When Ba₂CoB₂O₆ (R-3m) is calculated with DFT-LDA, the spin polarization near the Fermi level is -99.83 % and the largest local magnetic moment (spin contribution) is 2.516 Bohr magnetons.

When V substituting for Sn (site 2 of 2) in HfNbSn2S8 (P3m1) (1 in 6) is calculated with TM (remark: doubtful), the spin polarization near the Fermi level is -24.38 % and the net spin magnetisation per cell is 0.799 Bohr magnetons.